First-principles data

r²SCAN+U+rVV10 run on Cs2CuCl4 (space group Pnma) finished: mean Bader charge (Cs) = 0.88 e, mean Bader charge (Cu) = 0.96 e, mean Bader charge (Cl) = -0.68 e
DFT-PBEsol run on Hg2BeTe3 (space group I4/mmm) (remark: without LO-TO splitting) finished: highest zone-center phonon = 265 cm-1